Q: What does r²SCAN+rVV10 give for KGaTe2 (space group C2/c)?
A: The shortest Ga–Te distance is 2.61 Å and the shortest K–Te distance is 3.47 Å.

Q: What does r2SCAN give for Ti6InGa (space group P-6m2)?
A: The NN Ti–Ti separation is 2.84 Å, the shortest Ti–Ga distance is 2.88 Å and the shortest Ti–In distance is 2.90 Å.

Task: estimate the r²SCAN+rVV10 result for KLiIn2I8 (space group P-3).
Answer: shortest In–I distance 2.73 Å, shortest Li–I distance 2.95 Å and shortest K–I distance 4.17 Å

Task: estimate the r²SCAN+rVV10 result for SrZr4Se8 (space group R-3m).
Answer: shortest Zr–Se distance 2.68 Å and shortest Sr–Se distance 3.01 Å

Q: What does r²SCAN+rVV10 give for Cs2LiGaCl6 (space group P-3m1)?
A: The shortest Ga–Cl distance is 2.38 Å, the shortest Li–Cl distance is 2.51 Å and the shortest Cs–Cl distance is 3.57 Å.

Q: What does r2SCAN give for m-zirconium dioxide?
A: The shortest Zr–O distance is 2.05 Å.

Task: estimate the r2SCAN result for Ni15Ge4Si (space group P4/mmm).
Answer: NN Ni–Ni separation 2.44 Å, shortest Ni–Si distance 2.44 Å and shortest Ni–Ge distance 2.49 Å

Task: estimate the r2SCAN result for Zr5Al2Te2 (space group Cmce).
Answer: NN Al–Al separation 2.63 Å, shortest Zr–Al distance 2.85 Å and shortest Zr–Te distance 2.96 Å

Q: What does r2SCAN give for YbBeF4 (space group P21/c)?
A: The shortest Be–F distance is 1.54 Å and the shortest Yb–F distance is 2.39 Å.

Task: estimate the r²SCAN+rVV10 result for MnSbSe2I (space group C2/m).
Answer: shortest Sb–Se distance 2.61 Å, shortest Mn–Se distance 2.64 Å and shortest Mn–I distance 2.82 Å

Q: What does r²SCAN+U give for Ti2VO5 (space group Cmcm)?
A: The shortest Ti–O distance is 1.85 Å and the shortest V–O distance is 1.98 Å.

Task: estimate the r2SCAN result for Ca2CuGa3 (space group Cm).
Answer: shortest Cu–Ga distance 2.51 Å, NN Ga–Ga separation 2.60 Å and shortest Ca–Ga distance 3.02 Å

Task: estimate the r2SCAN result for Sc8Co2In (space group C2/m).
Answer: shortest Sc–Co distance 2.51 Å and shortest Sc–In distance 3.10 Å

Task: estimate the r2SCAN result for NbNiAl (space group I4mm).
Answer: shortest Ni–Al distance 2.44 Å and shortest Nb–Ni distance 2.73 Å

Q: What does r²SCAN+rVV10 give for SrCaSeS (space group R3m)?
A: The shortest Ca–S distance is 2.90 Å, the shortest Ca–Se distance is 2.96 Å and the shortest Sr–S distance is 3.00 Å.

Q: What does r2SCAN give for GdNi9In2 (space group P4/mbm)?
A: The NN Ni–Ni separation is 2.36 Å, the shortest Ni–In distance is 2.60 Å and the shortest Gd–Ni distance is 3.00 Å.